Calculations on rhombohedral LaCeN2 [R-3m, rhombohedral] with DFT (r2SCAN) yield a volume of the unit cell (hexagonal axes, 12 atoms) of 208.1 Å³.
Calculations on LiIrGa2 [Fm-3m] with DFT (LDA) yield a volume of the unit cell of 212.5 Å³ and a number of atoms in the cell of 16.